First-principles data

r2SCAN meta-GGA gives MgRh6GeAs3 (space group P-6m2) an EFG tensor eigenvalue Vzz for Mg of 0.05 ×10²¹ V/m², an electric field gradient asymmetry η at the magnesium nucleus of 0.00, a magnitude of e²qQ/h at the Mg site of 0.219 MHz, a highest-frequency Mg NQR line of 0.066 MHz, an EFG tensor eigenvalue Vzz for Ge of -0.49 ×10²¹ V/m² and an electric field gradient asymmetry η at the germanium nucleus of 0.00. r2SCAN meta-GGA predicts that Sc5Ir6Zn (space group Immm) has an EFG tensor eigenvalue Vzz for Zn of -0.18 ×10²¹ V/m², an electric field gradient asymmetry η at the zinc nucleus of 0.63, a magnitude of e²qQ/h at the Zn site of 0.537 MHz and a highest-frequency Zn NQR line of 0.151 MHz. r2SCAN meta-GGA predicts that InRh2Hf2 (space group P4/mbm, No. 127) has an EFG tensor eigenvalue Vzz for Hf of 22.1 ×10²¹ V/m², an electric field gradient asymmetry η at the hafnium nucleus of 0.36, a magnitude of e²qQ/h at the Hf site of 1801 MHz, a highest-frequency Hf NQR line of 381 MHz, an EFG tensor eigenvalue Vzz for Rh of 7.49 ×10²¹ V/m² and an electric field gradient asymmetry η at the rhodium nucleus of 0.68. r2SCAN meta-GGA predicts that Pd3PtS4 (space group P42/m) has an EFG tensor eigenvalue Vzz for S of -4.81 ×10²¹ V/m², an electric field gradient asymmetry η at the sulfur nucleus of 0.27, a magnitude of e²qQ/h at the S site of 8.07 MHz and a highest-frequency S NQR line of 4.08 MHz. r2SCAN meta-GGA gives Ta4WS8 (space group P63/mmc) an EFG tensor eigenvalue Vzz for W of -4.12 ×10²¹ V/m² and an electric field gradient asymmetry η at the tungsten nucleus of 0.31. r2SCAN meta-GGA predicts that Rh6SrSiSb3 (space group P-6m2, No. 187) has an EFG tensor eigenvalue Vzz for Sr of -1.56 ×10²¹ V/m², an electric field gradient asymmetry η at the strontium nucleus of 0.00, a magnitude of e²qQ/h at the Sr site of 11.5 MHz, a highest-frequency Sr NQR line of 1.92 MHz, an EFG tensor eigenvalue Vzz for Si of -0.25 ×10²¹ V/m² and an electric field gradient asymmetry η at the silicon nucleus of 0.00. r2SCAN meta-GGA gives ZnAg5Ca2 (space group Cmcm, No. 63) an EFG tensor eigenvalue Vzz for Zn of 6.42 ×10²¹ V/m², an electric field gradient asymmetry η at the zinc nucleus of 0.17, a magnitude of e²qQ/h at the Zn site of 18.9 MHz and a highest-frequency Zn NQR line of 5.65 MHz. r2SCAN meta-GGA gives PdMgY2 (space group P4/mmm, No. 123) an EFG tensor eigenvalue Vzz for Y of 1.54 ×10²¹ V/m², an electric field gradient asymmetry η at the yttrium nucleus of 0.00, an EFG tensor eigenvalue Vzz for Mg of 0.43 ×10²¹ V/m², an electric field gradient asymmetry η at the magnesium nucleus of 0.00, a magnitude of e²qQ/h at the Mg site of 2.09 MHz and a highest-frequency Mg NQR line of 0.626 MHz.